DFT results

GGA-PBEsol predicts that zirconium(III) nitride [P6̄2m] (-1.2% (0001) biaxial strain) has a DOS within ~0.2 eV of E_F of 0.668 states/eV per atom, an E_strain of 5.375 meV/atom and a mean in-plane stress σ_∥ (positive = tensile) of -5.625 GPa.
HSE predicts that an intermetallic Ag₃CuIn₃(101̄0) slab [P6₃/mmc] (14.4 Å thick) has a DOS within ~0.2 eV of E_F of 0.314 states/eV per atom.
LAK predicts that ScPdCoGa [F-43m] (remark: not the ground state) has a DOS within ~0.2 eV of E_F of 0.336 states/eV per atom, a mean magnitude of the group velocity on the Fermi surface of 5.691 10⁵ m/s, a spin polarization near the Fermi level of 35.43 % and a largest local spin magnetic moment μ_spin of 1.638 μB.
r²SCAN+SOC gives the (110) surface of Sc2CuSe [Cmcm] (10.8 Å film) a DOS within ~0.2 eV of E_F of 0.697 states/eV per atom.
GGA-PBEsol predicts that BaLaCuO₄ (barium lanthanum copper oxide) [I4mm] has a DOS within ~0.2 eV of E_F of 0.263 states/eV per atom.
HISS gives intermetallic MnFeZn₄ [Immm] a DOS within ~0.2 eV of E_F of 0.187 states/eV per atom, a spin polarization near the Fermi level of -18.61 % and a largest local spin magnetic moment μ_spin of 4.167 μB.
N12 predicts that tantalum(IV) selenide [R3̄m] has a DOS within ~0.2 eV of E_F of 0.553 states/eV per atom and a mean magnitude of the group velocity on the Fermi surface of 4.863 10⁵ m/s.
GGA-PBEsol predicts that Ti₂InS (titanium indium sulfide) [R3m] has a DOS within ~0.2 eV of E_F of 0.783 states/eV per atom, a mean magnitude of the group velocity on the Fermi surface of 2.606 10⁵ m/s, a G_H of 64.57 GPa, an E_Hill of 162.3 GPa, a second-order elastic constant C11 of 184.2 GPa and a second-order elastic constant C12 of 61.76 GPa.